Computed values

DFT (r2SCAN) gives BaCa3O12Zr4 (P4/mmm, No. 123) a net moment of 0.00 μB/formula unit.
r²SCAN+rVV10 predicts that Bi3Se2 (R-3m, No. 166) has a net moment of 0.00 μB/formula unit.
DFT (LDA) gives LaLiO6Ru2 (P4/mmm, No. 123) (remark: doubtful) a net moment of 0.01 μB/formula unit.
r²SCAN+rVV10 gives Zn3Se2S (P3m1) a net moment of 0.00 μB/formula unit.